With r2SCAN meta-GGA, we obtain for monoclinic Pd₃ZnSb (P2₁/m) a mean Bader basin volume (Pd) of 16.8 Å³, a mean Bader basin volume (Zn) of 11.6 Å³ and a mean Bader basin volume (Sb) of 17.9 Å³.